At the r²SCAN+U level, BaZnMn2F8 (P2/m) shows a band gap pressure coefficient of -6.9 meV/GPa, a computed dE_g/d ln V of 0.34 eV, a computed dE_g^dir/d ln V of 0.57 eV, a volume scaling exponent of the magnetic moment of 0.01 and a K of 48.5 GPa.